triclinic iron oxide (Fe₁₄O₁₅) [P1̄], for T = 600 K by r2SCAN+U → frequency below which heat is carried (50%) 67 cm-1, frequency below which heat is carried (90%) 181 cm-1
Eu2Sn2O7 [Fd-3m], at 600 K by r²SCAN → frequency below which heat is carried (50%) 51 cm-1, frequency below which heat is carried (90%) 164 cm-1
monoclinic calcium gallium oxide (CaGa₂O₄) [P2₁/c], for T = 600 K by r²SCAN → frequency below which heat is carried (50%) 43 cm-1, frequency below which heat is carried (90%) 223 cm-1
hexagonal titanium sulfide (TiS) [P6̄m2], for T = 600 K by r²SCAN → frequency below which heat is carried (50%) 188 cm-1, frequency below which heat is carried (90%) 270 cm-1
half-Heusler ErAuSn [F-43m], at 300 K by r²SCAN → frequency below which heat is carried (50%) 45 cm-1, frequency below which heat is carried (90%) 115 cm-1
tetragonal hafnium tantalum vanadium oxide (HfTaVO₆) [P4₂nm], for T = 300 K by r2SCAN+U → frequency below which heat is carried (50%) 69 cm-1, frequency below which heat is carried (90%) 192 cm-1
BaSb2B2O7 [R32], at 300 K by r²SCAN → frequency below which heat is carried (50%) 55 cm-1
orthorhombic ordered BaTe₀.₈Se₀.₂ [Immm], for T = 600 K by r2SCAN+rVV10 → frequency below which heat is carried (50%) 42 cm-1, frequency below which heat is carried (90%) 79 cm-1